Calculated properties

| compound | space group | case | theory | remark | result |
|---|---|---|---|---|---|
| Sr2CaRhO6 | Fm-3m | - | r2SCAN | - | Rh 4d orbital occupancy per atom 6.3; Rh 4d-band center vs. VBM (occupied states) -5.12 eV; O 2p orbital occupancy per atom 5.1; O 2p-band center vs. VBM (occupied states) -2.08 eV |
| Zr3IrZnNiAl3 | P-6 | - | PBEsol | - | softest optical mode frequency at q = 0 (negative if unstable) 118.7 1/cm; phonon contribution to the basal-plane electrical resistivity at room temperature 153.3 micro-ohm cm; phonon-limited resistivity along the c axis at room temperature 25.75 micro-ohm cm; e-ph coupling constant 0.297; electronic mean free path ℓ at room temperature 5.311 nm |
| HfNb11 | Cmmm | - | r2SCAN | - | elastic constant C11 200 GPa; elastic constant C12 164 GPa; elastic constant C13 134 GPa; elastic constant C22 209 GPa; elastic constant C23 122 GPa; elastic constant C33 237 GPa |
| Li8Pb3 | R-3m | electrons | r2SCAN with spin–orbit coupling | The undoped crystal's own electrons and holes change the coefficient by 10 μV/K or more up to 10²¹ per cm³ at 300 K, up to 10²¹ at 600 K and up to 10²¹ at 900 K, and the second set's often at heavier doping and lower temperature too. Those values, of which some even have their sign reversed, hang on the overlap, and on giving electrons and holes the same relaxation time. r2SCAN can close a real gap. HSE06 gives these bands no gap | Seebeck coefficient S at T = 900 K and doping concentration 1e+18 cm⁻³ 6 μV/K; Seebeck coefficient S at T = 900 K and doping concentration 1e+19 cm⁻³ 6 μV/K; Seebeck coefficient S at T = 900 K and doping concentration 1e+20 cm⁻³ 6 μV/K; Seebeck coefficient S at T = 900 K and doping concentration 1e+21 cm⁻³ 8 μV/K |
| ordered Cd0.2Zn0.8S | P3m1 | Cd on the Zn site, growth environment in which the defect forms most readily, lattice site 1b (1/3, 2/3, 0.1) | r2SCAN with HSE06 band edges | - | E_f(q = 0, E_F = E_VBM) 0.06 eV |
| PtSc6O12 | R-3 | - | r2SCAN | - | elastic constant C15 7.1 GPa |
| SrZnV(PO4)2 | P-1 | - | r2SCAN+U | - | hole effective mass at 2° from [110] 38 m_e |
| NiCoO3 | P-1 | - | r2SCAN+U | - | electron density-of-states effective mass 4.7 m_e; N_c at room temperature 2.6e+20 per cm³; ΔE to next CB (same spin) 0.06 eV; hole eff. mass 3.1 m_e; hole DOS mass m_dh 7.5 m_e; valence-band effective DOS at room temperature 5.1e+20 per cm³ |
| LiTlOs2O8 | C2/m | - | HSE06 | - | size of the largest magnetic moment inside any osmium atomic sphere 0.31 μ_B |
| RbCoBr3 | P63/mmc | - | r2SCAN+U+rVV10 | - | cell volume per atom 29.0 Å3/atom |
| Zr8C4O3 | C2/m | neutral H in an interstitial position, 30 atoms per supercell, pure elements as reference | SevenNet-0 (machine-learned potential) | - | defect formation enthalpy ΔH_f -0.15 eV |
| La6IrBr11 | C2/m | - | r2SCAN+rVV10 | - | cell volume per atom 31.4 Å3/atom |
| ordered Hf0.75Zr0.25O2 | P1 | p-type carriers | r2SCAN with spin–orbit coupling | - | maximum PF/τ at room temperature 14 ×10¹⁰ W/(m K² s); maximum PF/τ at 600 K 34 ×10¹⁰ W/(m K² s); maximum PF/τ at 900 K 46 ×10¹⁰ W/(m K² s) |
| Au2BiTe | R-3m | - | r2SCAN+rVV10 | - | V_zz(Bi) -1.46 ×10²¹ V/m²; Bi-site field-gradient asymmetry parameter 0.00; magnitude of e²qQ/h at the Bi site 14.9 MHz; highest pure quadrupole resonance frequency of bismuth 2.49 MHz; V_zz(Te) 12.6 ×10²¹ V/m²; Te-site field-gradient asymmetry parameter 0.00 |
| Ga-1212 (Sr2YCu2GaO7) | - | - | r2SCAN | - | compression modulus 126 GPa |
| CaFeGe2O6 | C2/c | (001) surface, 10.4 Å film | PBEsol | - | maximum site-projected spin moment 3.433 μ_B |
| RbTl2TiBr6 | P-1 | - | r2SCAN+U+rVV10 | - | electron density-of-states effective mass 3.1 m_e; N_c at room temperature 1.4e+20 per cm³; ΔE to next CB (same spin) 0.02 eV; E_CBM(opposite spin) − E_CBM 0.65 eV; hole eff. mass 2.9 m_e; hole DOS mass m_dh 2.0 m_e |
| C11H8N2 | P-1 | - | r2SCAN+rVV10 | - | effective mass of electrons at an angle of 5° to the crystallographic c axis 2.1 m_e; m_e* (13° from [100]) 5.5 m_e; effective mass of electrons (13° from the normal to the a–c plane) 11 m_e |
| Pd8Ge2Si | C2/m | - | r2SCAN | - | formation energy from the elements -0.50 eV atom⁻¹ |
| rutile SnO2 | P42/mnm | Si on O's site | HSE06 | further charges may be stable | E_c − ε(2+/1+) 0.10 eV; E_c − ε(1+/0) 0.03 eV |
| ordered Ba0.5Ca0.5AgSb | P-3m1 | (0001) slab, top layer a half layer of Ba, then Sb | r2SCAN+rVV10 | - | workfunction 1.47 eV |
| RbPtPb2 | Cmcm | - | r2SCAN | - | reflectance at a wavelength of 450 nm 42 %; reflectance at a wavelength of 550 nm 45 %; reflectance at a wavelength of 633 nm 44 %; reflectance at a wavelength of 650 nm 44 % |
| Y3Mg3Rh2Zn | P-62m | - | r2SCAN | - | hyperbolic bandwidth 0.00 eV; mean imaginary part of the interband dielectric function from 800 to 2500 nm 43 |
| Ta2NiSe5 | Cmcm | - | r2SCAN+rVV10 | - | Im ε_inter at ħω = 0.5 eV 8.9; Im ε_inter at ħω = 0.75 eV 8.1; Im ε_inter at ħω = 1 eV 7.5; Im ε_inter at ħω = 1.25 eV 6.6; Im ε_inter at ħω = 1.5 eV 8.6; Im ε_inter at ħω = 2 eV 13 |
| YCrF6 | R-3 | -4.5% (0001) biaxial strain | r2SCAN | - | softest optical mode frequency at q = 0 (negative if unstable) 84.93 1/cm |
| ordered In0.125Ga0.875As | F-43m | - | GW (G0W0@r2SCAN) | - | renormalisation factor Z at the valence-band maximum 0.77; Z(CBM) 0.78; theoretical band gap with SOC 1.00 eV |
| Sc2Se2Te | Immm | - | LDA | - | softest optical mode frequency at q = 0 (negative if unstable) 49.97 1/cm |
| Na2CdInO4 | P2/m | - | r2SCAN | - | magnetic Curie temperature 217 K; mean-field transition temperature T_MF 322 K; asymptotic Curie temperature 322 K; energy span of the magnon dispersion 919 meV |
| Cs2Cd2OSe2 | C2/m | - | PBEsol | - | average electronic part of the relative permittivity 5.219; mean long-wavelength refractive index 2.285 |
| PbTe2 | R-3m | - | optB86b-vdW | - | cell volume per atom 32.9 Å3/atom |
| PtSe2 | Pbca | - | r2SCAN+rVV10 | - | elastic constant C44 0.5 GPa; elastic constant C55 5.1 GPa; elastic constant C66 65.7 GPa |
| W13Mn3 | Amm2 | - | r2SCAN with spin–orbit coupling | - | MAE per unit volume 7.06 MJ/m³; MCA energy 3.6 meV per magnetic atom; anisotropy field 60 T; magnetic hardness parameter √(K/(μ₀M_s²)) 10.16; upper bound on (BH)_max 17 kJ/m³; magnetization due to electron spin 0.29 T |